DFT results

formula, symmetry, functional, molar heat capacity Cp at room temperature using a machine-learning force field [J/(mol K)], experiment
SrS3, P-421m, "PET-OMAD, quasi-harmonic to first order, at constant pressure (on a structure that the potential relaxed and DFT didn't)", 94.4, -
Ba4SrRh6Sb6, Im-3m, "a learned potential, quasi-harmonic to first order, at constant pressure, on a structure that the potential relaxed and DFT didn't", 418, -
Y2ScIr, Pnma, "a learned potential, quasi-harmonic to first order, at constant pressure, on a structure that the potential relaxed and DFT didn't", 97.2, -
CsKTl2Pb2, P4mm, "a learned potential, quasi-harmonic to first order, at constant pressure, on a structure that the potential relaxed and DFT didn't", 153.0, -
Nb6SnSb, Pm-3, "PET-OMAD, quasi-harmonic to first order, at constant pressure (on a structure that the potential relaxed and DFT didn't)", 192.8, -
TiNiGe, Pnma, "a learned potential, quasi-harmonic to first order, at constant pressure, on a structure that the potential relaxed and DFT didn't", 69.3, -
MnSiF6, P312, "PET-OMat, quasi-harmonic to first order, at constant pressure (on a structure that the potential relaxed and DFT didn't)", 156.8, -
Li2LaSe2I, P-3m1, "a learned potential, quasi-harmonic to first order, at constant pressure, on a structure that the potential relaxed and DFT didn't", 151.8, -
CaPrPdZn3, R3m, "a learned potential, quasi-harmonic to first order, at constant pressure, on a structure that the potential relaxed and DFT didn't", 150.0, -
NiCu3P2, Pn-3m, "a learned potential, quasi-harmonic to first order, at constant pressure, on a structure that the potential relaxed and DFT didn't", 141.6, -
manganese(II) oxide (MnO), P6_3/mmc, "PET-OMat, quasi-harmonic to first order, at constant pressure (on a structure that the potential relaxed and DFT didn't)", 44.4, MnO (Fm-3m): heat capacity 44.8 J/(mol K) (300 K)
Ba2Mg17, R-3m, "a learned potential, quasi-harmonic to first order, at constant pressure, on a structure that the potential relaxed and DFT didn't", 460, -
CaF2, Fm-3m, "a learned potential, quasi-harmonic to first order, at constant pressure, on a structure that the potential relaxed and DFT didn't", 66.9, heat capacity 67.03 J/(mol K)
Ho2MgZrAs4, P4/mmm, "a learned potential, quasi-harmonic to first order, at constant pressure, on a structure that the potential relaxed and DFT didn't", 193.6, -
Li5NdB16O28, P1, "a learned potential, quasi-harmonic to first order, at constant pressure, on a structure that the potential relaxed and DFT didn't", 650, -
LiCu2Zn2Ga, P-3m1, "PET-OMAD, quasi-harmonic to first order, at constant pressure, on a structure that the potential relaxed and DFT didn't", 145.8, -
Cu3Ge4As7, C2, "a learned potential, quasi-harmonic to first order, at constant pressure, on a structure that the potential relaxed and DFT didn't", 328, -
MnBO3, C2/c, "PET-OMat, quasi-harmonic to first order, at constant pressure (on a structure that the potential relaxed and DFT didn't)", 81.5, -
SrAgHg, Imm2, "PET-OMAD, quasi-harmonic to first order, at constant pressure (on a structure that the potential relaxed and DFT didn't)", 75.9, -
LiCdBi, F-43m, "PET-OMAD, quasi-harmonic to first order, at constant pressure (on a structure that the potential relaxed and DFT didn't)", 73.5, -
Tm3Zn11, Immm, "a learned potential, quasi-harmonic to first order, at constant pressure, on a structure that the potential relaxed and DFT didn't", 346, -
HfNb4SnC4, R-3m, "PET-OMAD, quasi-harmonic to first order, at constant pressure (on a structure that the potential relaxed and DFT didn't)", 198, -
Zr5Ga2Si, Cmcm, "PET-MAD, quasi-harmonic to first order, at constant pressure (on a structure that the potential relaxed and DFT didn't)", 188.8, -
TaSiSb, P4/nmm, "PET-OMAD, quasi-harmonic to first order, at constant pressure (on a structure that the potential relaxed and DFT didn't)", 69.3, -
K2P3, Fmmm, "a learned potential, quasi-harmonic to first order, at constant pressure, on a structure that the potential relaxed and DFT didn't", 117.0, -
PdGa, P213, "a learned potential, quasi-harmonic to first order, at constant pressure, on a structure that the potential relaxed and DFT didn't", 48.8, -